{"formula": "Pt (111) [Fm-3m] on Cu2HgSiS4 (010) [Pmn2_1]", "xc": "r²SCAN+rVV10", "smallest cross-interface atomic separation [Å]": 2.29, "interfacial dipole [eV]": 0.678}
{"formula": "Pm-3m ZrIr3(111) on P21 Te2O5(001)", "xc": "r²SCAN+rVV10", "smallest cross-interface atomic separation [Å]": 2.04, "interfacial dipole [eV]": -0.72}
{"formula": "WB2 (10-12) [P6_3/mmc] on MgTe (10-10) [P6_3mc]", "xc": "r²SCAN+rVV10", "smallest cross-interface atomic separation [Å]": 2.49, "interfacial dipole [eV]": -0.247}
{"formula": "NiSb (10-10) [P6_3/mmc] on ScAl3N4 (010) [Cm] [wurtzite (11-20)]", "xc": "r²SCAN+rVV10", "smallest cross-interface atomic separation [Å]": 2.19, "interfacial dipole [eV]": 1.02}
{"formula": "Fm-3m Au(110) on Pm-3m ScF3(110), fit 2", "xc": "r²SCAN+rVV10", "smallest cross-interface atomic separation [Å]": 2.77, "interfacial dipole [eV]": -1.47}
{"formula": "NbGe2 (0001) [P6_222] on CaSe (100) [Fm-3m]", "xc": "r²SCAN+rVV10", "smallest cross-interface atomic separation [Å]": 2.73, "interfacial dipole [eV]": 0.957}
{"formula": "ScNi2 (111) [Fd-3m] on PrOCl (001) [P4/nmm]", "xc": "r²SCAN+rVV10", "smallest cross-interface atomic separation [Å]": 2.53, "interfacial dipole [eV]": 0.109}
{"formula": "P213 ZrOS(100) on Fd-3m C(100)", "xc": "r²SCAN+rVV10", "smallest cross-interface atomic separation [Å]": 1.41}
{"formula": "PdCoO2 (0001) [R-3m] on KLaTe2 (10-14) [R-3m]", "xc": "r²SCAN+rVV10", "smallest cross-interface atomic separation [Å]": 2.50, "interfacial dipole [eV]": 1.06}
{"formula": "Ta2N (10-10) [P-31m] on GeAsSe (001) [Pnna]", "xc": "r²SCAN+rVV10", "smallest cross-interface atomic separation [Å]": 2.54, "interfacial dipole [eV]": -0.708}
{"formula": "SiO2 (10-10) [P3_221] on NdBO3 (100) [Pnma]", "xc": "r²SCAN+rVV10", "smallest cross-interface atomic separation [Å]": 1.38}
{"formula": "AuSn (0001) [P6_3/mmc] on DyH2 (111) [Fm-3m]", "xc": "r²SCAN+rVV10", "smallest cross-interface atomic separation [Å]": 2.82}
{"formula": "Ir (111) [Fm-3m] on ScAlO3 (100) [Pnma]", "xc": "r²SCAN+rVV10", "smallest cross-interface atomic separation [Å]": 2.09, "interfacial dipole [eV]": 1.37}
{"formula": "Zr5Ge3 (0001) [P6_3/mcm] on SrMg2Sb2 (0001) [P-3m1]", "xc": "r²SCAN+rVV10", "smallest cross-interface atomic separation [Å]": 2.66, "interfacial dipole [eV]": 0.14}
{"formula": "MoP (10-10) [P-6m2] on Sc2Si2O7 (110) [C2/m]", "xc": "r²SCAN+rVV10", "smallest cross-interface atomic separation [Å]": 1.81, "interfacial dipole [eV]": 0.80}
{"formula": "Nb3Au (100) [Pm-3n] on La2SiO5 (100) [P2_1/c]", "xc": "r²SCAN+rVV10", "smallest cross-interface atomic separation [Å]": 2.08, "interfacial dipole [eV]": 2.39}